DFT results

## Ho2La5Mn4C9 [C2/m]
DFT (PBE) results
cell volume: 663.6 Å³
number of atoms in the cell: 40

## FeCoPd4Pt10 [C2/m]
EAM (force field) results
conventional cell volume: 470.9 Å³
number of atoms in the cell: 32

## (HXe)(BO) [R3m]
r2SCAN+rVV10 results
volume of the unit cell (hexagonal axes, 12 atoms): 289.4 Å³

## LiAgC12 [P6/mmm]
DFT (PBE) results
volume of the unit cell (14 atoms): 185.0 Å³

## Pb2SeS3 [Pmc21]
DFT (PBEsol) results
volume of the unit cell: 284.6 Å³
number of formula units Z: 2
volume per atom: 23.72 Å³

## W [Im-3m]
revPBE results
unit cell volume: 32.56 Å³
number of atoms in the cell: 2

## MgSn2O3 [C2/m]
r2SCAN meta-GGA results
volume of the conventional unit cell: 410.7 Å³
number of atoms in the cell: 24

## Fe3Ag3Ga2 [Pmmm]
PET-OMat-S (machine-learned potential) results
cell volume V (Z = 1): 119.6 Å³

## Sr2PbZrO6 [P21/c]
r2SCAN meta-GGA results
conventional cell volume (20 atoms): 285.2 Å³

## C15 LuFe2 [Fd-3m]
revPBE+D3 results
cell volume (24 atoms): 350.4 Å³
volume per atom: 14.60 Å³

## HfCrSb2 [P-3m1]
DFT (PBEsol) results
remark: not the ground state
volume of the conventional unit cell: 86.65 Å³
number of atoms in the cell: 4

## B1 BaS
DFT-LDA results
cell volume V (8 atoms): 246.8 Å³
volume per atom: 30.85 Å³

## In3B2As4Sb [R3m]
PET-MAD-S 1.6 (machine-learned potential) results
conventional cell volume (hexagonal axes): 695.1 Å³
number of atoms in the cell: 30
volume per atom: 23.17 Å³

## PrPd5Zn2 [I4/mmm]
DFT (PBEsol) results
unit cell volume: 253.6 Å³
number of formula units Z: 2
volume per atom: 15.85 Å³

## CdAlSbSe [R3m]
r2SCAN+D4 results
cell volume V (hexagonal axes): 344.2 Å³
number of atoms in the cell: 12

## Cd3SeTe2 [P3m1]
DFT (PBEsol) results
cell volume: 386.0 Å³
number of formula units Z: 2

## NbMoAl10 [P312]
DFT (PBEsol) results
cell volume: 186.8 Å³
number of formula units Z: 1

## Cs2AgCeCl6 [Fm-3m]
r2SCAN+rVV10 results
unit cell volume (40 atoms): 1269 Å³

## BaAc5Te8 [I-4]
r2SCAN+rVV10 results
unit cell volume: 1002 Å³
number of formula units Z: 2

## ordered Ga0.5Al0.5As [Pmc21]
PET-MAD-S 1.6 (machine-learned potential) results
unit cell volume: 183.2 Å³
number of atoms in the cell: 8
volume per atom: 22.90 Å³

## RbAgC2 [P42/mmc]
PBEsol+D3 results
unit cell volume: 205.2 Å³
number of formula units Z: 2
volume per atom: 25.65 Å³

## CaTa2Pb2 [P4/nmm]
MACE-MPA-0 (machine-learned potential) results
unit cell volume: 250.0 Å³
number of formula units Z: 2
volume per atom: 25.00 Å³

## antifluorite Na2S
DFT (PBE) results
volume of the unit cell: 282.4 Å³
number of atoms in the cell: 12

## wurtzite InSb [P63mc]
HSE06 hybrid DFT results
unit cell volume: 140.2 Å³
number of formula units Z: 2

## HfNb3P4 [Pm-3m]
DFT (PBEsol) results
volume of the unit cell (Z = 1): 129.7 Å³

## 2H-LiNbS2
CHGNet 0.3.0 (machine-learned potential) results
volume of the conventional unit cell: 127.0 Å³
number of formula units Z: 2
volume per atom: 15.87 Å³

## Na4WSe4S [P21/c]
r2SCAN meta-GGA results
unit cell volume: 1099 Å³
number of formula units Z: 4

## ZrGa2 [I41/amd]
r2SCAN meta-GGA results
volume of the unit cell: 424.3 Å³
number of formula units Z: 8
volume per atom: 17.68 Å³

## CdSnGeO4 [Pmc21]
r2SCAN meta-GGA results
unit cell volume (Z = 2): 183.5 Å³

## Zn2Sn2S3Se [Cm]
SevenNet-l3i5 (machine-learned potential) results
volume of the conventional unit cell: 387.5 Å³
number of formula units Z: 2

## Hf3In4 [P4/mbm]
r2SCAN meta-GGA results
volume of the unit cell: 325.1 Å³
number of atoms in the cell: 14

## Mg2Hg2ZnTe5 [I-4m2]
SevenNet-l3i5 (machine-learned potential) results
unit cell volume (20 atoms): 691.5 Å³